formula & space group & functional & minimum wavelength for anomalous GVD in a waveguide [nm] \\
\hline
ordered AgGaTe₀.₅Se₁.₅ & No. 5 & MPB, on r2SCAN with the gap of HSE06 & 1126 \\